Calculated properties

compound	symmetry	system	method	remark	result
triclinic Ge₇Si₂₅	P1, triclinic	negative charge carriers (e⁻)	r2SCAN + SOC	The undoped crystal's own electrons and holes change the coefficient by 10 μV/K or more up to 10¹⁹ per cm³ at 900 K, and the second set's often at heavier doping and lower temperature too. Those values hang on the gap, and on giving electrons and holes the same relaxation time. r2SCAN usually makes a gap too narrow. HSE06 gives these bands a gap of 1.04 eV	Seebeck coefficient S at T = 300 K and doping concentration 1e+18 cm⁻³ -501 μV/K; Seebeck coefficient S at T = 300 K and doping concentration 1e+19 cm⁻³ -306 μV/K; Seebeck coefficient S at T = 300 K and doping concentration 1e+20 cm⁻³ -133 μV/K; Seebeck coefficient S at T = 300 K and doping concentration 1e+21 cm⁻³ -36 μV/K
monoclinic Cl₂HgO₂Pb₂	C2/m, monoclinic	holes	r2SCAN + SOC	-	Seebeck coefficient S at T = 300 K and doping concentration 1e+18 cm⁻³ 494 μV/K; Seebeck coefficient S at T = 300 K and doping concentration 1e+19 cm⁻³ 300 μV/K; Seebeck coefficient S at T = 300 K and doping concentration 1e+20 cm⁻³ 132 μV/K; Seebeck coefficient S at T = 300 K and doping concentration 1e+21 cm⁻³ 47 μV/K
β-zinc pyrovanadate	-	negative charge carriers (e⁻)	r2SCAN + SOC	-	Seebeck coefficient S at T = 300 K and doping concentration 1e+18 cm⁻³ -648 μV/K; Seebeck coefficient S at T = 300 K and doping concentration 1e+19 cm⁻³ -452 μV/K; Seebeck coefficient S at T = 300 K and doping concentration 1e+20 cm⁻³ -274 μV/K; Seebeck coefficient S at T = 300 K and doping concentration 1e+21 cm⁻³ -143 μV/K
rhombohedral Cu₃SeTaTe₃	R3m, rhombohedral	holes	HSE06 + SOC	-	Seebeck coefficient S at T = 300 K and doping concentration 1e+18 cm⁻³ 380 μV/K; Seebeck coefficient S at T = 300 K and doping concentration 1e+19 cm⁻³ 191 μV/K; Seebeck coefficient S at T = 300 K and doping concentration 1e+20 cm⁻³ 61 μV/K; Seebeck coefficient S at T = 300 K and doping concentration 1e+21 cm⁻³ 39 μV/K
Sr2ScAlS5	Cmc21	holes	r2SCAN + SOC	-	Seebeck coefficient S at T = 300 K and doping concentration 1e+18 cm⁻³ 555 μV/K; Seebeck coefficient S at T = 300 K and doping concentration 1e+19 cm⁻³ 360 μV/K; Seebeck coefficient S at T = 300 K and doping concentration 1e+20 cm⁻³ 184 μV/K; Seebeck coefficient S at T = 300 K and doping concentration 1e+21 cm⁻³ 76 μV/K
AgInW2O8	P2/c	electrons	HSE06 + SOC	-	Seebeck coefficient S at T = 300 K and doping concentration 1e+18 cm⁻³ -728 μV/K; Seebeck coefficient S at T = 300 K and doping concentration 1e+19 cm⁻³ -530 μV/K; Seebeck coefficient S at T = 300 K and doping concentration 1e+20 cm⁻³ -333 μV/K; Seebeck coefficient S at T = 300 K and doping concentration 1e+21 cm⁻³ -147 μV/K
YP3O9	Cc	electrons	HSE06 + SOC	-	Seebeck coefficient S at T = 300 K and doping concentration 1e+18 cm⁻³ -417 μV/K; Seebeck coefficient S at T = 300 K and doping concentration 1e+19 cm⁻³ -225 μV/K; Seebeck coefficient S at T = 300 K and doping concentration 1e+20 cm⁻³ -75 μV/K
AlSiSe3	P-31m	holes	r2SCAN + SOC	-	Seebeck coefficient S at T = 300 K and doping concentration 1e+18 cm⁻³ 677 μV/K; Seebeck coefficient S at T = 300 K and doping concentration 1e+19 cm⁻³ 478 μV/K; Seebeck coefficient S at T = 300 K and doping concentration 1e+20 cm⁻³ 281 μV/K; Seebeck coefficient S at T = 300 K and doping concentration 1e+21 cm⁻³ 89 μV/K